Simulation summary

crystal & space group & theory & result \\
\hline
AgIrSr3 & C2/m & r²SCAN & states at the Fermi level per eV per atom of its element (Sr 4d) 0.50; states at the Fermi level per eV per atom of its element (Ir 5d) 0.37; states at the Fermi level per eV per atom of its element (Ag 4d) 0.016 \\
Pd2Ni2ZrHf2P4 & Pm & r²SCAN & states at the Fermi level per eV per atom of its element (Hf 5d) 0.23; states at the Fermi level per eV per atom of its element (Zr 4d) 0.35; states at the Fermi level per eV per atom of its element (Ni 3d) 0.22; states at the Fermi level per eV per atom of its element (Pd 4d) 0.087; states at the Fermi level per eV per atom of its element (P 3p) 0.075 \\
Ba4Sb3 & I-43d & r2SCAN+rVV10 & states at the Fermi level per eV per atom of its element (Ba 5d) 0.37; states at the Fermi level per eV per atom of its element (Sb 5s) 0.011; states at the Fermi level per eV per atom of its element (Sb 5p) 1.95 \\
SnZn2Ca2 & Cmmm & r²SCAN & states at the Fermi level per eV per atom of its element (Ca 3d) 0.41; states at the Fermi level per eV per atom of its element (Zn 3d) 0.005; states at the Fermi level per eV per atom of its element (Sn 5s) 0.038; states at the Fermi level per eV per atom of its element (Sn 5p) 0.33 \\
Al4Au2La & Pnma & r²SCAN & states at the Fermi level per eV per atom of its element (La 5d) 0.42; states at the Fermi level per eV per atom of its element (La 4f) 0.084; states at the Fermi level per eV per atom of its element (Au 5d) 0.042; states at the Fermi level per eV per atom of its element (Al 3p) 0.19 \\
ULi2Te3 & C2/m & r2SCAN+rVV10 & states at the Fermi level per eV per atom of its element (U 6d) 0.063; states at the Fermi level per eV per atom of its element (U 5f) 0.77; states at the Fermi level per eV per atom of its element (Te 5s) 0.003; states at the Fermi level per eV per atom of its element (Te 5p) 0.050 \\
La6Sn2AsTe3 & C2/m & r2SCAN+rVV10 & states at the Fermi level per eV per atom of its element (Te 5s) 0.001; states at the Fermi level per eV per atom of its element (Te 5p) 0.047 \\
In3ZnLa3 & C2/m & r²SCAN & states at the Fermi level per eV per atom of its element (La 5d) 0.83; states at the Fermi level per eV per atom of its element (La 4f) 0.064; states at the Fermi level per eV per atom of its element (Zn 3d) 0.008; states at the Fermi level per eV per atom of its element (In 5s) 0.016; states at the Fermi level per eV per atom of its element (In 5p) 0.31 \\
AgIrYCa & P4mm & r²SCAN & states at the Fermi level per eV per atom of its element (Ca 3d) 0.35; states at the Fermi level per eV per atom of its element (Y 4d) 0.57; states at the Fermi level per eV per atom of its element (Ir 5d) 0.44; states at the Fermi level per eV per atom of its element (Ag 4d) 0.032 \\
Sn2Au3Y2 & R-3m & r²SCAN & states at the Fermi level per eV per atom of its element (Y 4d) 0.57; states at the Fermi level per eV per atom of its element (Au 5d) 0.065; states at the Fermi level per eV per atom of its element (Sn 5s) 0.030; states at the Fermi level per eV per atom of its element (Sn 5p) 0.29 \\
PaGe3 & Pm-3m & r²SCAN & states at the Fermi level per eV per atom of its element (Pa 6d) 0.24; states at the Fermi level per eV per atom of its element (Pa 5f) 1.31; states at the Fermi level per eV per atom of its element (Ge 4s) 0.035; states at the Fermi level per eV per atom of its element (Ge 4p) 0.28 \\
AuLaAs2 & P4/nmm & r²SCAN & states at the Fermi level per eV per atom of its element (La 5d) 0.13; states at the Fermi level per eV per atom of its element (La 4f) 0.062; states at the Fermi level per eV per atom of its element (Au 5d) 0.069; states at the Fermi level per eV per atom of its element (As 4s) 0.021; states at the Fermi level per eV per atom of its element (As 4p) 0.30 \\
PuBr5Cl & Cm & r2SCAN+rVV10 & states at the Fermi level per eV per atom of its element (Pu 6d) 0.015; states at the Fermi level per eV per atom of its element (Pu 5f) 0.24; states at the Fermi level per eV per atom of its element (Br 4p) 0.23; states at the Fermi level per eV per atom of its element (Cl 3p) 0.071 \\
TiP2 & I4/mcm & r²SCAN & states at the Fermi level per eV per atom of its element (Ti 3d) 0.31; states at the Fermi level per eV per atom of its element (P 3p) 0.075 \\
Sr2Ag3Au & Cm & r²SCAN & states at the Fermi level per eV per atom of its element (Sr 4d) 0.40; states at the Fermi level per eV per atom of its element (Ag 4d) 0.024; states at the Fermi level per eV per atom of its element (Au 5d) 0.039 \\
BiAg2BaS4 & I-42m & r2SCAN+rVV10 & states at the Fermi level per eV per atom of its element (Ag 4d) 0.20; states at the Fermi level per eV per atom of its element (Ba 5d) 0.041; states at the Fermi level per eV per atom of its element (Bi 6s) 0.038; states at the Fermi level per eV per atom of its element (Bi 6p) 0.045; states at the Fermi level per eV per atom of its element (S 3p) 0.32 \\
ZnRu3Ta2 & P4/mmm & r²SCAN & states at the Fermi level per eV per atom of its element (Ta 5d) 0.27; states at the Fermi level per eV per atom of its element (Ru 4d) 0.33; states at the Fermi level per eV per atom of its element (Zn 3d) 0.006 \\
Co3SmB2 & P6/mmm & r²SCAN & states at the Fermi level per eV per atom of its element (Sm 5d) 0.22; states at the Fermi level per eV per atom of its element (Co 3d) 0.40; states at the Fermi level per eV per atom of its element (B 2p) 0.21 \\
V6Ni16Si7 & Fm-3m & r²SCAN & states at the Fermi level per eV per atom of its element (V 3d) 1.33; states at the Fermi level per eV per atom of its element (Ni 3d) 0.46; states at the Fermi level per eV per atom of its element (Si 3p) 0.22 \\
Pt2Pd6V & Fmmm & r²SCAN & states at the Fermi level per eV per atom of its element (V 3d) 0.86; states at the Fermi level per eV per atom of its element (Pd 4d) 0.90; states at the Fermi level per eV per atom of its element (Pt 5d) 0.91 \\
Rh3MgY2 & P-3m1 & r²SCAN & states at the Fermi level per eV per atom of its element (Y 4d) 0.31; states at the Fermi level per eV per atom of its element (Rh 4d) 0.20 \\
SnCu2Pt8 & C2/m & r²SCAN & states at the Fermi level per eV per atom of its element (Pt 5d) 0.87; states at the Fermi level per eV per atom of its element (Cu 3d) 0.21; states at the Fermi level per eV per atom of its element (Sn 5s) 0.068; states at the Fermi level per eV per atom of its element (Sn 5p) 0.20 \\
Pd6La2Sb & C2/m & r²SCAN & states at the Fermi level per eV per atom of its element (La 5d) 0.57; states at the Fermi level per eV per atom of its element (La 4f) 0.085; states at the Fermi level per eV per atom of its element (Pd 4d) 0.54; states at the Fermi level per eV per atom of its element (Sb 5s) 0.044; states at the Fermi level per eV per atom of its element (Sb 5p) 1.17 \\
Cu3TeS4 & Pmn21 & r²SCAN & states at the Fermi level per eV per atom of its element (Cu 3d) 0.60; states at the Fermi level per eV per atom of its element (Te 5s) 0.22; states at the Fermi level per eV per atom of its element (Te 5p) 0.11; states at the Fermi level per eV per atom of its element (S 3p) 0.79 \\